rhombohedral Ga$_3$Al$_2$P$_5$ (space group R3m, no. 160)
functional: PET-OMat-S (machine-learned potential)
unit cell volume (hexagonal axes, 30 atoms): 626.1 Å³

orthorhombic Ta$_4$PtAl$_{11}$ (space group C222, no. 21)
functional: EAM (force field)
remark: doubtful: it relaxed to a cell whose proportions differ from the given one's by over 8%
unit cell volume (32 atoms): 570.8 Å³

orthorhombic TiV$_2$O$_4$ (space group Imma, no. 74)
functional: r2SCAN+U
unit cell volume: 310.5 Å³
number of formula units Z: 4
volume per atom: 11.09 Å³

Ta2Nb2As4Sb3P (space group Cm)
functional: PBEsol
unit cell volume (24 atoms): 457.1 Å³

monoclinic Rb$_2$Zn$_3$(SeO$_3$)$_4$ (space group P2$_1$/c, no. 14)
functional: rev-vdW-DF2
unit cell volume: 1464 Å³
number of formula units Z: 4
volume per atom: 17.43 Å³

Sr3Ge2N2 (space group P21/m)
functional: r2SCAN+rVV10
unit cell volume (Z = 2): 308.4 Å³

orthorhombic Li$_6$Be$_3$Si$_2$Ge (space group Imm2, no. 44)
functional: PBEsol
unit cell volume: 286.6 Å³
number of formula units Z: 2

rhombohedral GaScO$_3$ (space group R$\bar{3}$, no. 148)
functional: MACE-MPA-0+D3(BJ) (machine-learned potential)
unit cell volume (hexagonal axes): 324.2 Å³
number of atoms in the cell: 30

cubic TaRe (space group Pm$\bar{3}$m, no. 221)
functional: MS2
unit cell volume: 31.80 Å³
number of atoms in the cell: 2
volume per atom: 15.90 Å³

tetragonal CoPtNi (space group P4/nmm, no. 129)
functional: PBEsol
unit cell volume: 72.55 Å³
number of atoms in the cell: 6

InAl3O6 (space group R3)
functional: PBEsol
unit cell volume (hexagonal axes): 284.1 Å³
number of atoms in the cell: 30
volume per atom: 9.470 Å³

tetragonal BaLaCu$_2$O$_6$ (space group P4/mmm, no. 123)
functional: r2SCAN
unit cell volume (10 atoms): 117.5 Å³

orthorhombic Co$_2$Pt$_2$Ni$_3$ (space group Cmmm, no. 65)
functional: EAM (force field)
unit cell volume: 165.8 Å³
number of atoms in the cell: 14

hexagonal HfCo$_3$C$_2$ (space group P6/mmm, no. 191)
functional: MACE-MPA-0 (machine-learned potential)
unit cell volume (Z = 1): 56.76 Å³

FeB-type zirconium monogermanide
functional: r2SCAN
unit cell volume (8 atoms): 150.4 Å³

tetragonal CaYNO (space group P4/mmm, no. 123)
functional: B1WC
unit cell volume: 55.67 Å³
number of formula units Z: 1